DFT (r2SCAN) run on MgBeGeO₄ in I4̄ finished: E above hull = 58 meV atom⁻¹, cohesive energy (E_coh) = 5.44 eV/atom, D_calc = 3.71 g/cm³
DFT (r2SCAN) run on NbOsSi in Pnma finished: bulk modulus B_0 = 263 GPa
r²SCAN+rVV10 run on Ba₂MgZnBi₄ in I4̄m2 finished: barium 5d density of states at the Fermi energy per eV per barium atom = 0.20, zinc 3d density of states at the Fermi energy per eV per zinc atom = 0.001, bismuth 6s density of states at the Fermi energy per eV per bismuth atom = 0.003, bismuth 6p density of states at the Fermi energy per eV per bismuth atom = 0.14
DFT-PBEsol run on Zr3Rh2AuAl3 in P-62m finished: formation energy from the elements = -0.79 eV/atom
DFT (r2SCAN) run on Zn₂InAsN₄ in Pmn2₁ finished: net magnetization = 0.00 μ_B/atom
r²SCAN+rVV10 run on KTl3U2S6 in C2/m finished: principal EFG component V_zz at the K site = 2.70 ×10²¹ V/m², asymmetry parameter η of the K EFG tensor = 0.56, magnitude of e²qQ/h at the K site = 3.93 MHz, highest K NQR frequency = 2.07 MHz
r²SCAN+rVV10 run on Fd3̄m SrPd₂ (111) covered by I4/mcm Ta₅Ge₃ (101) finished: work of separation per unit area = 2.72 J/m2, minimum interfacial distance = 2.43 angstrom, work function of Ta₅Ge₃ minus that of SrPd₂ = 1.09 eV
hybrid DFT (HSE06) run on BaBi₂B₄O₁₀ in P2₁/c finished: calculated minimum direct band gap = 4.74 eV, calculated E_gap with SO coupling = 4.29 eV, calculated lowest direct bandgap including spin-orbit interaction = 4.33 eV
DFT (r2SCAN) run on Ca₂Ni₃CuGe₄ in P4̄m2 finished: formation energy from the elements = -0.49 eV/atom
r²SCAN+rVV10 run on amorphous Y90Hf10 oxide (remark: a learned potential made the glass) finished: Cahill–Pohl κ_min at room temperature = 0.93 W/(m·K), high-temperature k_min from the Cahill model = 1.1 W/(m·K), longitudinal acoustic velocity = 5.51 km s⁻¹, transverse elastic wave velocity = 2.85 km s⁻¹
HISS+SOC run on Sr₂Ca₂Cd₂As₂SbP in Cm finished: average volume per atom = 27.7 A^3/atom
hybrid DFT (HSE06) run on Ti₂NiAl₃ in R3̄m finished: average volume per atom = 14.7 A^3/atom
DFT (r2SCAN) run on LaRhIrSnP in P4/nmm finished: lanthanum 5d density of states at the Fermi energy per eV per lanthanum atom = 0.52, lanthanum 4f density of states at the Fermi energy per eV per lanthanum atom = 0.059, rhodium 4d density of states at the Fermi energy per eV per rhodium atom = 0.23, iridium 5d density of states at the Fermi energy per eV per iridium atom = 0.33, tin 5s density of states at the Fermi energy per eV per tin atom = 0.029, tin 5p density of states at the Fermi energy per eV per tin atom = 0.26
DFT (r2SCAN) run on La₃Ir₂Ga₄ in C2/m finished: spectral extent of optical hyperbolicity = 0.00 eV, mean imaginary part of the interband dielectric function from 800 to 2500 nm = 42
DFT (r2SCAN) run on Sr2MgGa3Al4 in P-4m2 finished: nearest-neighbour Ga–Al distance = 2.56 angstrom, nearest-neighbour Mg–Al distance = 2.72 angstrom, nearest-neighbour Sr–Ga distance = 3.36 angstrom
DFT (r2SCAN) run on Sr2AgZn2 in C2/m finished: CIELAB lightness L* = 86, a* = -1, CIELAB yellow-blue coordinate b* = 4, C* (CIELAB color) = 4